Calculated properties

MoK$_2$OCl$_5$ (Pnma, orthorhombic) / HSE06 hybrid DFT / largest absolute integrated magnetization in any Mo atomic sphere: 0.40 Bohr magnetons
TlCrMoF6 (C2/c) / HSE06 hybrid DFT / largest absolute integrated magnetization in any Cr atomic sphere: 3.18 Bohr magnetons / largest absolute integrated magnetization in any Mo atomic sphere: 1.71 Bohr magnetons
SrZr2F11 (Ibam) / HSE06 hybrid DFT / largest absolute integrated magnetization in any F atomic sphere: 0.17 Bohr magnetons
Ba6Ga3O (P21) / HSE06 hybrid DFT / largest absolute integrated magnetization in any Ga atomic sphere: 0.22 Bohr magnetons
Ti$_4$CaS$_8$ (R$\bar{3}$m, rhombohedral) / HSE06 hybrid DFT / largest absolute integrated magnetization in any Ti atomic sphere: 0.47 Bohr magnetons
tetragonal Ce2 Cu1 O2 Se2 (P42/nmc) / HSE06 hybrid DFT / largest absolute integrated magnetization in any Ce atomic sphere: 0.67 Bohr magnetons / largest absolute integrated magnetization in any Cu atomic sphere: 0.10 Bohr magnetons
K2NiVSe4 (Fddd) / HSE06 hybrid DFT / largest absolute integrated magnetization in any Ni atomic sphere: 0.95 Bohr magnetons / largest absolute integrated magnetization in any V atomic sphere: 0.25 Bohr magnetons
VNb$_2$Ra$_3$O$_9$ (P$\bar{3}$m1, trigonal) / HSE06 hybrid DFT / largest absolute integrated magnetization in any V atomic sphere: 2.16 Bohr magnetons